Computed values

- Zn2SnSiN4 in Pmn2_1: DFT-r2SCAN me* (DOS) 0.23 m_0, effective conduction band density of states (300 K) 2.7e+18 cm⁻³, splitting between the lowest and second-lowest conduction bands 1.83 eV, hole effective mass 1.2 m_0, valence band DOS mass 2.5 m_0, effective valence band density of states (300 K) 1e+20 cm⁻³
- Na2CdGeS4 in I-4: DFT-r2SCAN lowest optical phonon frequency at Γ (imaginary shown as negative) 71.61 1/cm, average electronic part of the relative permittivity 4.152, n_avg (long-wavelength limit, mean over directions) 2.038, refractive index difference ne − no 0.019
- beta-gallia in C2/m, O_i: DFT-HSE06 (+/0) defect level above the top of the valence band 1.45 eV, (+/0) defect level below the bottom of the conduction band 2.73 eV, (0/2−) defect level above the top of the valence band 3.29 eV, (0/2−) defect level below the bottom of the conduction band 0.89 eV
- Ca5Cu6O12 in P2/c: DFT-r2SCAN E above hull 14 meV/atom, energy of cohesion 4.79 eV per atom, mass density 4.58 g/cm³
- SrSbAs in Cmm2: r2SCAN+rVV10 average QTAIM atomic volume of Sr 19.7 Å3, average QTAIM atomic volume of Sb 35.5 Å3, average QTAIM atomic volume of As 31.1 Å3
- Sc6AgGa5 in Cmmm: DFT-r2SCAN Ga 4p orbital occupancy per atom 2.5, barycentre of the filled part of the Ga 4p band referenced to the Fermi energy -2.50 eV
- CuHg2GaS4 in I-4: r2SCAN+rVV10 total magnetic moment per atom 0.00 μ_B/atom
- L12 Fe3Ga, +1.5% uniaxial strain along [111], other dimensions held: DFT-r2SCAN DOS within ~0.2 eV of EF 0.425 states/eV per atom, Fermi velocity averaged over the Fermi surface 3.560 10⁵ m/s, spin polarisation near the Fermi level -35.79 %, maximum local spin moment 2.594 μ_B, E_strain 2.409 meV/atom, uniaxial normal stress (compression negative) 4.745 GPa; vs lab value: unstrained Fe3Ga (Fm-3m): ordered moment 2.18 μB (for Fe, 298 K, site D)
- CuN4H12I4 in C2/m: r2SCAN+rVV10 effective valence band density of states (300 K) 9e+19 cm⁻³, energy separation to the next valence band of the same spin 0.15 eV, ΔE to VB top of opposite spin 0.05 eV
- CuInAsO3I in P-1, N_O: the study of a defect in DD-RSH-CAM (on r2SCAN+rVV10's structures) donor level below the CBM (DD-RSH-CAM) 3.21 eV, EA − E_VBM of the defect (DD-RSH-CAM) 1.19 eV, DD-RSH-CAM energy separation between the deepest defect level and the nearer of the VBM and CBM 1.19 eV
- LiAgSn2Br6 in R3: r2SCAN+rVV10 energy separation ΔE to the next valence band 0.19 eV
- RbAgMg2F6 in P4/mmm: DFT-r2SCAN Rb 4p orbital occupancy per atom 6.0, DOS-weighted average of E − E_VBM over occupied Rb 4p states -7.99 eV, Ag 4d orbital occupancy per atom 10, DOS-weighted average of E − E_VBM over occupied Ag 4d states -0.30 eV, F 2p orbital occupancy per atom 5.8, DOS-weighted average of E − E_VBM over occupied F 2p states -2.87 eV
- NdB2C2 in P4/mbm: DFT-r2SCAN 300 K resistivity of 8-nm-wide square nanowires calculated with the r²SCAN functional 34.4 μΩ·cm
- LiMg4Os2H13 in P6_3/mmc: r2SCAN + SOC valence-band spin-splitting energy 0.00 meV, coefficient α of the SOC-induced valence-band spin splitting 0.00 eV Å, spin-orbit-induced spin splitting in the conduction band 0.00 meV, CB spin-splitting coefficient α 0.00 eV Å
- Sr2AuIn3 in Cm: DFT-r2SCAN dNN(Au–In) 2.82 angstrom, nearest-neighbour In–In distance 2.93 angstrom, dNN(Sr–In) 3.36 angstrom, dNN(Sr–Au) 3.39 angstrom
- YBi2O4Te in P4/mmm: DFT-r2SCAN N(EF) including spin-orbit coupling 0.13 per eV per atom
- silver hexafluorotitanate (Ag2TiF6) in P4_2/mnm, Ga_Ti: r2SCAN with HSE06 band edges (remark: further charges may be stable) 300 K emission peak width (FWHM) for capture of a CBM electron by the 0 charge state 0.61 eV
- Ca2Pt4CuSi3 in P-4m2: DFT-r2SCAN electric field gradient (EFG) Vzz at calcium nuclei 1.09 ×10²¹ V/m², calcium electric field gradient (EFG) asymmetry parameter 0.25, modulus of the calcium nuclear quadrupole coupling e²Qq/h 1.07 MHz, highest-frequency Ca NQR line 0.228 MHz, electric field gradient (EFG) Vzz at copper nuclei 0.53 ×10²¹ V/m², copper electric field gradient (EFG) asymmetry parameter 0.00
- LaY3Pt8 in P3m1: DFT-r2SCAN Pt 5d orbital occupancy per atom 8.9, barycentre of the filled part of the Pt 5d band referenced to the Fermi energy -3.55 eV
- Co2NiZn in P4mm: DFT-r2SCAN unscreened Drude plasma energy 4.53 eV, minimum unscreened plasma energy over polarizations 2.97 eV, lowest-energy plasmon 12.25 eV, −ε′/ε″ (633 nm) 0.56, opaque-surface solar absorptance α_sol 30 %, luminous transmittance of a 10 nm thick film 21 %
- Mg2HfZn9 in R-3m: DFT-r2SCAN electric field gradient (EFG) Vzz at magnesium nuclei -0.12 ×10²¹ V/m², magnesium electric field gradient (EFG) asymmetry parameter 0.00, modulus of the magnesium nuclear quadrupole coupling e²Qq/h 0.588 MHz, highest-frequency Mg NQR line 0.176 MHz, electric field gradient (EFG) Vzz at hafnium nuclei 8.59 ×10²¹ V/m², hafnium electric field gradient (EFG) asymmetry parameter 0.00
- VNO2F6 in Cmmm: HSE06+D3 calculated Eg (direct) 5.133 eV
- Ba2Pt3ZnSn4 in P-4m2: DFT-r2SCAN modulus of the zinc nuclear quadrupole coupling e²Qq/h 6.33 MHz, highest-frequency Zn NQR line 1.90 MHz
- Hf(CN2)2 in Pbcn: r2SCAN+rVV10 modulus of rigidity (G) 19 GPa, elastic modulus (E) 51 GPa
- Hf3PdCoPtAl3 in P-6: DFT-PBEsol E_f -0.80 eV per atom
- SrAuAl2 in Cmcm: DFT-r2SCAN average QTAIM atomic volume of Sr 18.8 Å3, average QTAIM atomic volume of Au 36.0 Å3, average QTAIM atomic volume of Al 17.8 Å3
- cubic ZnSe (110)/tetragonal InGaP2 (100) [zincblende (110)] interface: r2SCAN+rVV10 work per unit area to separate the interface into two free surfaces 1.44 J/m^2, shortest nearest-neighbour distance across the interface 2.32 angstrom, interface dipole -0.158 eV
- MgCdHg2S4 in Pm: HSEsol cell volume per atom 24.3 Å3/atom
- C16H36Ag2N8O8 in P-1: r2SCAN+rVV10 E above hull 182 meV/atom, energy of cohesion 4.27 eV per atom, mass density 2.03 g/cm³
- tetragonal TiRh(101) surface, top layer TiRh, then TiRh: DFT-r2SCAN Δz of surface Rh (positive away from the slab center) -0.20 angstrom, Δz of surface Ti (positive away from the slab center) 0.05 angstrom
- Ca3GeBr8 in R-3m: DFT-HSE06 calculated E_gap 4.06 eV
- CaAu8In3 in R3m: DFT-r2SCAN calculated SOC-corrected band gap 0.00 eV